According to HSE06 with spin–orbit coupling, holes in 3R-tungsten(IV) selenide has a maximum PF/τ at 300 K of 11 ×10¹⁰ W/(m K² s), a maximum PF/τ at 600 K of 25 ×10¹⁰ W/(m K² s) and a maximum PF/τ at 900 K of 38 ×10¹⁰ W/(m K² s).
According to r²SCAN, the (10-11) rhombohedral Co17Y2 surface (YCo2 termination above 2 Co) has a vacuum work function of 3.8 eV.
According to r²SCAN, In3Rh4Zr2 in C2/m has an ω_p of 3.78 eV, a r.m.s. Fermi speed of 5.74 ×10⁵ m/s, a figure of merit ρ_0λ of 20.3 ×10⁻¹⁶ Ω m², a lowest Drude plasma frequency of 2.70 eV, a maximum plasma frequency of 5.32 eV and a resistivity–mean free path product along the best axis of 10.7 ×10⁻¹⁶ Ω m².
At the r²SCAN level, CuNbZr in P4/nmm shows a volume of 18 A^3/atom.
At the r²SCAN level, OsPa4Rh3 in Pmm2 shows an imaginary part of the interband dielectric function at 3 eV of 24 and an imaginary part of the interband dielectric function at 5 eV of 13.
At the r²SCAN with HSE06 band edges level, ScGe on Ge(110) shows a Schottky barrier height for electrons of 0.60 eV and a Schottky barrier height for holes of 0.06 eV.
At the r²SCAN level, the (010) GaNbSi surface in Fdd2 shows a vacuum work function of 3.8 eV.
At the r²SCAN+rVV10 level, cubic Ir (111) grown on monoclinic CaGa4O7 (100) (remark: this method failed a lab check: work of separation) shows a work of separation (WoS) of 1.96 J/m^2.